Cs₂YbMgAs₂ (cesium ytterbium magnesium arsenide) in P4̄m2 by DFT (r2SCAN) -> r2SCAN Eg w/o SOC 0.08 eV
AlMo₃O₈ (aluminum molybdenum oxide) in P1̄, wavelength: 555, thickness: 200 by DFT (r2SCAN) -> solar absorption efficiency of a flat surface 71 %, visible light transmittance of a film 200 nm thick 8 %, bandwidth of hyperbolic dispersion 0.00 eV, polarization contrast in reflectance at 555 nm 11 points
Th3P4-type Hf₃N₄ by DFT (r2SCAN) -> ΔEf -1.79 eV per atom
Al₂SnS₄ (aluminum tin sulfide) in Pnna by r2SCAN+rVV10 -> magnetic moment per atom 0.00 Bohr magnetons per atom